[PET-OMat-S (machine-learned potential)] As₄GeSnZn₂ in C2: conventional cell volume = 399.0 Å³, number of atoms in the cell = 16, volume per atom = 24.94 Å³
[hybrid DFT (HSE06)] Ba₄Bi₂MgN₂Sr in Cmmm: unit-cell volume (Z = 2) = 609.7 Å³
[hybrid DFT (HSE06)] Cd₄S₅Sn in I4/mmm: unit-cell volume (Z = 2) = 422.1 Å³, volume per atom = 21.10 Å³
[SevenNet-l3i5 (machine-learned potential)] wurtzite MgO in P63mc: unit cell volume (Z = 2) = 48.84 Å³
[DFT (r2SCAN)] Co₃CuGa₄ in P4/mmm: cell volume (Z = 1) = 96.24 Å³
[PET-OMat-S (machine-learned potential)] AlC₂Ti in P6̄m2: unit-cell volume (4 atoms) = 47.20 Å³
[DFT (r2SCAN)] SSe₅Sn₇Te in R3m: cell volume (hexagonal axes, Z = 3) = 1182 Å³, volume per atom = 28.15 Å³
[HSE06+D3] BiF₈In in C2/c: volume of the unit cell = 1369 Å³, number of formula units Z = 8, volume per atom = 17.11 Å³
[DFT (PBE)] ZrCoBi in F-43m: conventional cell volume = 241.0 Å³, number of atoms in the cell = 12
[DFT (r2SCAN)] HIn₂Zr₆ in Fm3̄m: unit cell volume (Z = 4) = 718.9 Å³
[DFT (r2SCAN)] EuLiOSe in P4/nmm: unit-cell volume (8 atoms) = 142.0 Å³
[DFT (PBEsol)] Ta2WSn in Ama2: volume of the conventional unit cell (16 atoms) = 280.3 Å³
[DFT (r2SCAN)] BaSr in Cmmm: volume of the unit cell = 246.8 Å³, number of formula units Z = 2, volume per atom = 61.71 Å³
[mBEEF] SnNb2GaSb2 in P-4m2: unit cell volume = 118.9 Å³, number of formula units Z = 1
[DFT (PBEsol)] AlInCu in Ima2: cell volume (Z = 4) = 202.3 Å³
[DFT (r2SCAN)] HfNTiZn in Cmcm: unit cell volume (16 atoms) = 218.4 Å³
[DFT (PBEsol)] AgCl₄Cs₂Li in P4mm: volume of the unit cell = 231.4 Å³, number of formula units Z = 1
[PET-OMAD-S (machine-learned potential)] fluorite-type PtAl2 in Fm-3m: unit-cell volume = 204.9 Å³, number of atoms in the cell = 12
[DFT (LDA)] AuCl₃CsK₃ in Pm3̄m: volume of the unit cell (8 atoms) = 261.1 Å³
[GFN1-xTB (tight binding)] Cu₄I₅Li in R3̄m: volume of the unit cell (hexagonal axes) = 738.0 Å³, number of formula units Z = 3
[DFT (r2SCAN)] BFe₆Ga₂ in P6̄2m: conventional cell volume (Z = 1) = 104.3 Å³
[DFT (r2SCAN)] CrV₃ in Fm3̄m: volume of the conventional unit cell (16 atoms) = 203.0 Å³
[PET-OMat-S+D3(BJ) (machine-learned potential)] SnF₄ (tin(IV) fluoride) in I4̄3m: volume of the unit cell = 146.7 Å³, number of atoms in the cell = 10, volume per atom = 14.67 Å³
[MACE-MPA-0+D3(BJ) (machine-learned potential)] Hf₃O₈Ti in R3̄m: volume of the conventional unit cell (hexagonal axes) = 372.4 Å³, number of formula units Z = 3
[DFT (PBE)] Al₂FeNi₂Zn in Pm: volume of the unit cell = 144.2 Å³, number of atoms in the cell = 12
[PET-MAD-S 1.6 (machine-learned potential)] LiNaNbTaTe₄ in C2/m: unit cell volume = 772.5 Å³, number of atoms in the cell = 32, volume per atom = 24.14 Å³
[DFT (PBEsol)] beta-cristobalite silica in Fd3̄m: cell volume (24 atoms) = 408.5 Å³
[hybrid DFT (HSE06)] Sr2InRh3O8 in R3m: unit-cell volume (hexagonal axes) = 589.9 Å³, number of formula units Z = 3, volume per atom = 14.05 Å³
[hybrid DFT (HSE06)] Ag₂BeSe₄Sn in I4̄: unit-cell volume (Z = 2) = 393.7 Å³
[r²SCAN+rVV10] Ag2HgSnTe2Se2 in C2: unit-cell volume (16 atoms) = 482.6 Å³
[DFT (LDA)] AgPd₂Sn in P4/mmm: cell volume V (4 atoms) = 63.46 Å³
[rVV10] Na2SrGeS4 in R3c: cell volume V (hexagonal axes, 144 atoms) = 3388 Å³, volume per atom = 23.53 Å³